DFT results

Ni9TiZrY (space group R3m), -1% biaxial strain parallel to (0001)
functional: DFT (r2SCAN)
V/N: 13 Å^3/atom

AgCs3Po (space group P6_3/m)
functional: r2SCAN+rVV10
reflectance (λ = 450 nm): 20 %
reflectance (λ = 550 nm): 17 %
reflectance (λ = 633 nm): 14 %
reflectance (λ = 650 nm): 14 %

CuFr5O2Se (space group P4/mmm)
functional: DFT (r2SCAN)
minimum optical phonon frequency ω_min at the Γ point (imaginary modes negative): 21.58 cm-1

RbCaInBr6 (space group P-31c)
functional: hybrid DFT (HSE06)
calculated minimum direct energy gap: 4.14 eV
calculated E_gap with SO coupling: 3.99 eV
calculated min. direct gap (incl. SOC): 3.99 eV

Ir7CoFe4 (space group P-3m1)
functional: DFT (r2SCAN)
calculated E_gap: 0.0 eV

Ir2ZrCa (space group P4/mmm)
functional: DFT (r2SCAN)
4d-projected electron count per Zr site in the occupied bands: 3.0
centroid of the occupied Zr 4d PDOS (EF = 0): -3.37 eV
5d-projected electron count per Ir site in the occupied bands: 8.2
centroid of the occupied Ir 5d PDOS (EF = 0): -2.61 eV

LaOF (101) (P4/nmm)/Li2CN2 (101) (I4/mmm)
functional: r2SCAN+rVV10
ideal work of separation: 0.719 J m⁻²
shortest nearest-neighbor distance across the interface: 1.85 angstrom
interface dipole potential: 0.147 eV

Au4MgBa2Sb3 (space group P-4m2)
functional: r2SCAN+rVV10
unscreened free-electron (Drude) plasma energy: 3.49 eV
minimum Drude plasma frequency over polarization directions: 2.71 eV
lowest plasmon frequency: 11.53 eV
solar-weighted absorptance of an optically thick sample: 48 %
visible light transmittance of a 10 nm film: 24 %
hyperbolic bandwidth: 0.00 eV

Zr2Sc2Y (space group P4/mbm)
functional: DFT (r2SCAN)
intraband plasma frequency: 2.72 eV
vF,rms: 2.98 ×10⁵ m/s
figure of merit ρ0λ: 21.1 ×10⁻¹⁶ Ω m²
minimum plasma frequency: 2.41 eV
maximum plasma frequency: 3.25 eV
ρ × λ (best axis): 15.2 ×10⁻¹⁶ Ω m²

R-3m KBiS2(10-14) on P42/mnm GeO2(100)
functional: r2SCAN+rVV10 with HSE06 band edges
VBM of the film relative to the substrate: 2.51 eV
CBM of the film relative to the substrate: 0.449 eV

CuCaSrO2Cl2 (space group I4mm)
functional: r2SCAN+U
oxygen electric field gradient (Vzz): 9.43 ×10²¹ V/m²
EFG asymmetry parameter η at the O site: 0.27
magnitude of e²qQ/h at the O site: 5.84 MHz
highest NQR transition frequency for O: 1.73 MHz

Bi2MnS4 (space group C2/m), (31-2) surface, ending in S over Bi, S and BiS2, from the bulk band edges
functional: hybrid DFT (HSE06)
CBM depth below vacuum: 3.3 eV

non-crystalline Si41.6O8.8N49.6
functional: r2SCAN+rVV10
remark: a learned potential made the glass; this method failed its lab check; its conductivities tend to be low
κAF at 300 K: 1.39 W m⁻¹ K⁻¹
thermal diffusivity coefficient at 300 K: 0.678 mm²/s

Mo3Y2O12 (space group P-42_1m), yttrium-site zirconium
functional: r2SCAN with HSE06 band edges
remark: further charges may be stable
zero-phonon line for hole capture in charge state 0: 3.78 eV
lattice relaxation energy for hole capture by the 0 charge state: 1.03 eV
average phonon energy for hole capture in charge state 0: 86 meV
HR factor S, lower limit (h⁺ capture, charge state 0): 11.9
classical barrier for nonradiative hole capture in charge state 0: 1.85 eV
luminescence peak if a centre of charge 0 captures a hole radiatively: 2.75 eV

NbLiSeO6 (space group R3), same cell size and shape as LiNbTeO6
functional: DD-RSH-CAM
calculated E_gap: 3.3 eV

CoS2O8 (space group P1)
functional: r2SCAN+U
hole effective mass at 20° from the c* axis: 10 m_e
hole mass mh at 8° off the b-axis: 32 m_e

(110)-oriented ReThB4 surface (space group Cmmm), terminated by 2 B over Th
functional: DFT (r2SCAN)
displacement of surface boron atoms away from the middle of the slab: -0.13 angstrom

C7H3N2NaO6 (space group P3_121)
functional: r2SCAN+rVV10
⟨q_Bader⟩(Na): 0.90 e
⟨q_Bader⟩(C): 0.35 e
⟨q_Bader⟩(O): -0.77 e
⟨q_Bader⟩(N): 0.38 e
⟨q_Bader⟩(H): 0.15 e

Zn3IrNi2La3 (space group P-62m)
functional: DFT (r2SCAN)
C11: 103 GPa
C12: 58.2 GPa
C13: 68.8 GPa
C33: 123 GPa
C44: 37.6 GPa

(11-20)-oriented ReCsF6 surface (space group R-3), d_slab = 8.0 Å
functional: DFT (PBEsol)
surface formation energy: 0.1 J m⁻²

AlGaZnSc (space group Pmmm), neutral scandium vacancy, supercell of 32 atoms
functional: DFT (PBEsol)
density of states N(E) averaged over approximately EF ± 0.4 eV: 0.384 states/eV per atom

BaGd2CuO5 (space group Pnma)
functional: DFT (r2SCAN)
Pugh's ratio B/G: 1.94
longitudinal sound velocity: 5.25 km s⁻¹
transverse speed of sound: 2.90 km s⁻¹
Debye-averaged speed of sound: 3.23 km s⁻¹
θ_Debye: 398 K
glass limit of κ_lat: 1.1 W m⁻¹ K⁻¹

SnIrSr2N (space group P4/mmm)
functional: DFT (r2SCAN)
wavelength of the dip in R(λ): 500 nm
reflectivity at the dip: 37 %

MnCsP4O12 (space group P2_1)
functional: r2SCAN+U
magnitude of e²qQ/h at the Mn site: 40.7 MHz
highest NQR transition frequency for Mn: 11.9 MHz